Q: What does PET-MAD-S 1.6 (machine-learned potential) give for TiPdAlAs (Pmn21)?
A: The cell volume V (8 atoms) is 136.1 Å³ and the volume per atom is 17.01 Å³.

Q: What does PBEsol give for aluminum sulfide (Cc, No. 9)?
A: The cell volume V (Z = 4) is 425.2 Å³.

Task: estimate the r2SCANh result for ZrAuGa (F-43m).
Answer: cell volume V (Z = 4) 244.6 Å³

Task: estimate the PBE result for In4Ba (I4/mmm, No. 139).
Answer: cell volume V (10 atoms) 319.0 Å³

Q: What does SevenNet-0 (machine-learned potential) give for Mg3Se2Te (Cm, No. 8)?
A: The cell volume V is 350.7 Å³ and the number of atoms in the cell is 12.

Q: What does PBEsol give for In2Mg4AsPN8 (Pm, No. 6)?
A: The cell volume V is 197.7 Å³ and the number of formula units Z is 1.

Task: estimate the HSE06 result for GaHg2LiTe4 (I-42m, No. 121).
Answer: cell volume V (16 atoms) 521.7 Å³ and volume per atom 32.60 Å³

Q: What does r2SCAN give for Pb2Cd3Se4O12I2 (P2/c, No. 13)?
A: The cell volume V is 896.5 Å³ and the number of formula units Z is 2.

Q: What does PBEsol give for half-Heusler BiIrHf (F-43m, No. 216)?
A: The cell volume V is 259.6 Å³ and the number of formula units Z is 4.

Task: estimate the PET-OMat-S (machine-learned potential) result for ZrLi (P4/nmm).
Answer: cell volume V 87.87 Å³ and number of formula units Z 2

Task: estimate the r2SCAN result for Cd3Zn3Hg6Se4Te8 (C2, No. 5).
Answer: cell volume V (Z = 2) 1507 Å³ and volume per atom 31.40 Å³

Q: What does PET-OMAD-S (machine-learned potential) give for antifluorite sodium selenide?
A: The cell volume V is 312.0 Å³ and the number of formula units Z is 4.

Q: What does PBEsol give for CdCa5O6 (Cm, No. 8)?
A: The cell volume V is 381.1 Å³ and the number of formula units Z is 2.

Task: estimate the MACE-MPA-0 (machine-learned potential) result for Pt2PdSb2 (R-3m, No. 166).
Answer: cell volume V (hexagonal axes) 304.7 Å³ and number of atoms in the cell 15

Task: estimate the SCAN+rVV10 result for BaKP (F-43m, No. 216).
Answer: cell volume V 437.7 Å³, number of formula units Z 4 and volume per atom 36.48 Å³

Q: What does HSE06+D3(BJ) give for Ga2Al2TeSe2S (Pm, No. 6)?
A: The cell volume V is 195.8 Å³ and the number of atoms in the cell is 8.

Q: What does MACE-MPA-0 (machine-learned potential) give for Li3Ag (Fm-3m)?
A: The cell volume V is 274.8 Å³ and the number of atoms in the cell is 16.

Q: What does SevenNet-l3i5 (machine-learned potential) give for Pd2NCl (P42, No. 77)?
A: The cell volume V is 321.8 Å³, the number of formula units Z is 4 and the volume per atom is 20.11 Å³.

Q: What does r2SCAN give for Ta2AlLaO8 (Cmmm, No. 65)?
A: The cell volume V is 299.0 Å³, the number of formula units Z is 2 and the volume per atom is 12.46 Å³.

Task: estimate the MACE-MPA-0 (machine-learned potential) result for SnGe2Si2 (C2/m).
Answer: cell volume V 484.0 Å³ and number of formula units Z 4

Task: estimate the rev-vdW-DF2 result for In2Sb2S3Te3 (P2/m).
Answer: cell volume V 274.8 Å³ and number of formula units Z 1

Task: estimate the r2SCAN result for Au2InAsS4 (P1, No. 1).
Answer: cell volume V 210.1 Å³, number of formula units Z 1 and volume per atom 26.26 Å³

Q: What does r2SCAN give for CoFe7 (Fm-3m, No. 225) (remark: doubtful)?
A: The cell volume V is 380.6 Å³ and the number of atoms in the cell is 32.

Q: What does MACE-MPA-0 (machine-learned potential) give for AlScGa4In2S12 (P1, No. 1) (remark: doubtful: it relaxed to a cell whose proportions differ from the given one's by over 8%)?
A: The cell volume V is 438.3 Å³ and the number of formula units Z is 1.